Computed values

BLYP run on Hg7InS6Cl5 (P-1) (remark: it relaxed far from the starting structure) finished: conventional cell volume (Z = 2) = 1209 Å³